DFT results

VCl3 (vanadium(III) chloride) [R-3, rhombohedral] by MACE-MPA-0 (a learned potential that was trained on PBE), at its own relaxed structure and not DFT's => unit-cell volume (hexagonal axes) 610.8 Å³, number of atoms in the cell 24
CaMgS2 [R-3m, rhombohedral] by HSE06 => unit-cell volume (hexagonal axes) 243.0 Å³, number of atoms in the cell 12
InGaSe3 [C2/m, monoclinic] by PBEsol => unit-cell volume 488.4 Å³, number of formula units Z 4
CdH12TeO9 [R3, rhombohedral] by r2SCAN => unit-cell volume (hexagonal axes) 653.3 Å³, number of atoms in the cell 69
hexagonal lithium iodate by r2SCAN => unit-cell volume 133.6 Å³, number of formula units Z 2
Sr3NiPtO6 [R-3c, rhombohedral] by r2SCAN => unit-cell volume (hexagonal axes, 66 atoms) 890.3 Å³
Rb3AgSn2Cl9 [P-3m1] by r2SCAN+rVV10 => unit-cell volume (Z = 1) 448.1 Å³
Sm2Rh3Ga9 [Cmcm, orthorhombic] by r2SCAN => unit-cell volume 939.1 Å³, number of formula units Z 4, volume per atom 16.77 Å³
Ti3WCoAl5 [P4mm, tetragonal] by r2SCAN => unit-cell volume (Z = 1) 148.7 Å³
Mg3CdGe8 [R-3m, rhombohedral] by MACE-MPA-0 (machine-learned potential) => unit-cell volume (hexagonal axes) 777.0 Å³, number of formula units Z 3, volume per atom 21.58 Å³
LaHfRh2 [P4/mmm] by PET-OMat-S (machine-learned potential) => unit-cell volume (4 atoms) 80.26 Å³
CsTbCdSe3 [Cmcm, orthorhombic] by HSE06 => unit-cell volume 779.8 Å³, number of formula units Z 4
In2PBi [I-42d] by B3LYP => unit-cell volume (16 atoms) 527.3 Å³, volume per atom 32.95 Å³
Rb3TaO8 [I-42m, tetragonal] by r2SCAN => unit-cell volume (24 atoms) 401.8 Å³
Ga2AlPAs2 [Imm2, orthorhombic] by PBEsol => unit-cell volume (12 atoms) 262.3 Å³
Nb2P3 [C2/m, monoclinic] by PET-OMat-S (machine-learned potential) => unit-cell volume (20 atoms) 360.2 Å³, volume per atom 18.01 Å³
Hg7S4Se3 [R3m, rhombohedral] by PET-OMAD-S+D3(BJ) (machine-learned potential) => unit-cell volume (hexagonal axes) 1089 Å³, number of formula units Z 3, volume per atom 25.93 Å³
LaYMo2B2N2 [P4mm, tetragonal] by PET-OMat-S (machine-learned potential) => unit-cell volume 112.1 Å³, number of formula units Z 1
Cd5SSe2Te2 [R3m] by PET-OMAD-S+D3(BJ) (machine-learned potential) => unit-cell volume (hexagonal axes) 862.1 Å³, number of formula units Z 3, volume per atom 28.74 Å³
Hg4SSeTe2 [P-4m2, tetragonal] by Stillinger-Weber (force field) => unit-cell volume 239.7 Å³, number of formula units Z 1
Bi2GaZrVO9 [Cm, monoclinic] by r2SCAN+rVV10 => unit-cell volume (56 atoms) 727.4 Å³
Ta8Rh [I4/mmm, tetragonal] by PBEsol => unit-cell volume 307.9 Å³, number of atoms in the cell 18
hexagonal Mn5Si3 [P63/mcm] by r2SCAN+D4 => unit-cell volume (Z = 2) 200.2 Å³, volume per atom 12.51 Å³
Lu2MoO5 [P-1, triclinic] by r2SCAN => unit-cell volume (Z = 6) 595.2 Å³
CdMgO2 [P3m1] by PBE => unit-cell volume 58.17 Å³, number of formula units Z 1, volume per atom 14.54 Å³
PrCoSbH [P4/nmm, tetragonal] by r2SCAN => unit-cell volume 139.9 Å³, number of atoms in the cell 8
BC8 germanium by PET-OMAD-S (machine-learned potential) => unit-cell volume 333.7 Å³, number of atoms in the cell 16, volume per atom 20.86 Å³
Ca3Pb [Pm-3m, cubic] by PBE => unit-cell volume (Z = 1) 131.1 Å³
Sr2CN2O [R-3m, rhombohedral] by r2SCAN => unit-cell volume (hexagonal axes, 18 atoms) 305.1 Å³
Nb5V2 [I4/mmm, tetragonal] by PBEsol => unit-cell volume (Z = 2) 227.3 Å³
beta-nickel(II) sulfide by PBEsol => unit-cell volume (hexagonal axes, 18 atoms) 238.0 Å³
ScRuZn2 [Fm-3m, cubic] by PBEsol => unit-cell volume 237.8 Å³, number of formula units Z 4